Calculated properties

Crystal & Space group & lab value & Method & Result \\
\hline
Cu2AlBr6 & Ibam & - & r2SCAN+rVV10 & E_above_hull 40 meV per atom; cohesive energy per atom 3.06 eV/atom; DOS at the Fermi level 0.59 per eV per atom; bare electronic specific heat coefficient γ 12.51 mJ/(mol K²); ρ_calc 4.06 g/cc \\
EuCuScS3 & P21/m & - & DFT-r2SCAN & E_above_hull 10 meV per atom; cohesive energy per atom 5.00 eV/atom; DOS at the Fermi level 0.29 per eV per atom; bare electronic specific heat coefficient γ 4.08 mJ/(mol K²); ρ_calc 4.89 g/cc \\
Cr3Si-type V3Ge & - & Sommerfeld coefficient = 30 mJ/(mol K²) & PBEsol+DMFT & γ 23.964 mJ/(mol K²) \\
ZrCu2P2 & P-3m1 & - & DFT-r2SCAN & E_above_hull 0.0 meV per atom; cohesive energy per atom 4.83 eV/atom; DOS at the Fermi level 0.11 per eV per atom; bare electronic specific heat coefficient γ 1.35 mJ/(mol K²); ρ_calc 6.04 g/cc \\
NaRuFeP2 & I-4m2 & - & PBEsol+DMFT & γ 10.710 mJ/(mol K²) \\
Be2PoTe & I-42d & - & r2SCAN+rVV10, harmonic & upper-to-lower edge frequency ratio of the lowest phonon band gap (r2SCAN, 1 if no gap) 2.69; vibrational zero-point energy at the r²SCAN level 49.7 meV per atom; phonon entropy at 298 K calculated with r2SCAN 114.0 J/(mol K) \\
Ag5Al & Pmmn & - & DFT-r2SCAN & E_above_hull 30 meV per atom; cohesive energy per atom 3.01 eV/atom; DOS at the Fermi level 0.31 per eV per atom; bare electronic specific heat coefficient γ 4.32 mJ/(mol K²); ρ_calc 9.29 g/cc \\
Zr12RhIn3 & P4/mmm & - & DFT-r2SCAN & E_above_hull 73 meV per atom; cohesive energy per atom 5.32 eV/atom; DOS at the Fermi level 1.03 per eV per atom; bare electronic specific heat coefficient γ 38.7 mJ/(mol K²); ρ_calc 7.36 g/cc \\